Simulation summary

r²SCAN gives a random substitutional alloy of Ni₂₁Sn₂P₁.₃₃₃B₄.₆₆₇ in Fm-3m a formation energy from the elements of -0.28 eV/atom.

r²SCAN predicts that Cs3Cu5O4 in C2/m has a formation energy from the elements of -0.83 eV/atom.

r²SCAN gives Mg₂CrN₃ in Cmc2₁ a formation energy from the elements of -0.85 eV/atom.

r²SCAN+rVV10 predicts that C₁₇H₁₂BrN₃O₆ in P-1 has a formation energy from the elements of -0.06 eV/atom.

r²SCAN+rVV10 predicts that Ga2SnTe in I-42d has a formation energy from the elements of -0.17 eV/atom.

PBEsol gives SrCaFeGeO₆ in F-43m a formation energy from the elements of -2.17 eV/atom.

PBEsol gives TaMn4PtC2 in Immm a formation energy from the elements of -0.25 eV/atom.

r²SCAN predicts that RbK2TmV2O8 in P-3m1 has a formation energy from the elements of -2.84 eV/atom.